The (110) surface of FeTiSbO$_{6}$ in #102 was studied in r2SCAN+U+rVV10, where its specific surface energy equals 1.21 J/m2.
Ag2In2GeS6 in Cc was studied in r2SCAN (remark: without LO-TO splitting), where its highest phonon wavenumber at q = 0 (without LO–TO splitting) equals 429 1/cm.
Within r2SCAN+rVV10 with HSE06 band edges, the v$_{Se}$ defect in BiAsSe$_{3}$ in #11 (Wyckoff position 2e (0.58, 0.25, 0.37), at the chemical potential limit most favorable to the defect) (remark: further charges may be stable; By its imaginary polar vibration the perfect crystal would distort at 0 K, and these numbers are for the undistorted form) is found to have a defect formation energy E^f for a mid-gap Fermi level of 0.41 eV.
C15H18FeLiN in P-1 was studied in r2SCAN with spin–orbit coupling, where its band gap E$_{g}$ including spin-orbit coupling (r2SCAN) equals 3.06 eV.